DFT results

When VWSb in I4/mmm is calculated with r2SCAN+rVV10, the electron occupation of the 5p subshell per antimony atom is 3.4 and the occupied Sb 5p band center relative to the Fermi level is -3.40 eV.